1. Sb4O7 in P-1: r2SCAN unit-cell volume 327.3 Å³, number of formula units Z 2, volume per atom 14.88 Å³